Calculated properties

With r2SCAN meta-GGA, we obtain for Nb2(PO4)3 (space group Pbcn) a cell volume V (68 atoms) of 946.6 Å³.
Calculations on triclinic As9Se4S2 (space group P-1, #2) with r2SCAN+D3(BJ) (remark: doubtful: the cells may differ in a second way, such as a distortion that only some of them made, so their differences needn't come from the stated change) yield a cell volume V (15 atoms) of 325.8 Å³.
Calculations on Ti2AlC MAX phase (space group P63/mmc) with DFT (PBE) yield a cell volume V of 111.9 Å³ and a number of formula units Z of 2.
Calculations on cubic Y3BiCl12 (space group Im-3m, #229) with r2SCAN meta-GGA yield a cell volume V of 1190 Å³ and a number of formula units Z of 2.
With MACE-MPA-0 (machine-learned potential), we obtain for trigonal HgSiNAs (space group P3m1, #156) a cell volume V of 77.02 Å³ and a number of atoms in the cell of 4.
With DFT-LDA, we obtain for trigonal BaHOBr (space group P3m1, #156) a cell volume V of 79.89 Å³ and a number of formula units Z of 1.
Calculations on trigonal KFeMo2O8 (space group P-3m1, #164) with r2SCAN+U yield a cell volume V (12 atoms) of 198.2 Å³ and a volume per atom of 16.52 Å³.
Calculations on Pb2SnSe2Te (space group Immm) with DFT (PBE) yield a cell volume V (12 atoms) of 372.0 Å³ and a volume per atom of 31.00 Å³.
With DFT (PBEsol), we obtain for cubic Ti6PtSb (space group Pm-3, #200) a cell volume V (8 atoms) of 129.6 Å³.
Calculations on thortveitite-type Ca2As2O7 (space group C2/m) with DFT (PBEsol) yield a cell volume V of 315.2 Å³ and a number of atoms in the cell of 22.
With r2SCAN meta-GGA, we obtain for monoclinic NaMnI4 (space group Cc, #9) a cell volume V of 922.1 Å³ and a number of formula units Z of 4.
With DFT (PBE), we obtain for monoclinic NaGeTaO5 (space group C2/c, #15) a cell volume V of 423.3 Å³ and a number of atoms in the cell of 32.
Calculations on FrNiBr3 (space group P63/mmc) with r2SCAN+U+rVV10 yield a cell volume V of 308.6 Å³ and a number of formula units Z of 2.
With r2SCAN meta-GGA, we obtain for hexagonal Ta4VAs4P (space group P6_3/mmc, #194) a cell volume V (Z = 2) of 337.2 Å³ and a volume per atom of 16.86 Å³.
With MACE-MPA-0 (machine-learned potential), we obtain for cubic MgCd3O4 (space group Pm-3m, #221) a cell volume V of 102.8 Å³, a number of atoms in the cell of 8 and a volume per atom of 12.85 Å³.
Calculations on monoclinic Ni12Ga7GeAs4 (space group Pm, #6) with r2SCAN meta-GGA yield a cell volume V (24 atoms) of 319.0 Å³.
With DFT (PBEsol), we obtain for trigonal Pd2AlSi2 (space group P-3m1, #164) a cell volume V of 76.69 Å³, a number of atoms in the cell of 5 and a volume per atom of 15.34 Å³.
With PET-MAD-S 1.6 (machine-learned potential), we obtain for orthorhombic Sr3Pd2As3 (space group Cmcm, #63) a cell volume V of 787.4 Å³ and a number of atoms in the cell of 32.
With r2SCAN meta-GGA, we obtain for tetragonal Cs2OsWO8 (space group I-42m, #121) a cell volume V of 504.7 Å³, a number of atoms in the cell of 24 and a volume per atom of 21.03 Å³.
With MACE-MPA-0 (machine-learned potential), we obtain for CePdGa6 (space group P4/mmm) a cell volume V (Z = 1) of 154.4 Å³.
With r2SCAN meta-GGA, we obtain for orthorhombic Sc3NiAs2 (space group Pnma, #62) a cell volume V (24 atoms) of 434.4 Å³.
Calculations on tetragonal Rh8Cu (space group I4/mmm, #139) with r2SCAN meta-GGA yield a cell volume V of 245.1 Å³ and a number of atoms in the cell of 18.
With r2SCAN meta-GGA, we obtain for monoclinic NaCuOsO5 (space group C2/c, #15) a cell volume V (32 atoms) of 399.4 Å³.
Calculations on hexagonal PrNi5 (space group P6/mmm, #191) with rev-vdW-DF2 yield a cell volume V (Z = 1) of 83.76 Å³.